r2SCAN gives WMn4Ni8Cd8 (space group P4/m) a bulk modulus K of 52 GPa.